DFT results

CoAuO2 (space group P63/mmc) (wavelength: 530, thickness: 600, diameter: 10, bias: 0.5, gap: HSE06, bands: semilocal) was studied in AMSET (on r2SCAN+U's bands), where its photodiode electron mobility μn equals 353.6 cm2/V·s and its hole drift mobility in the photodiode equals 352.6 cm2/V·s.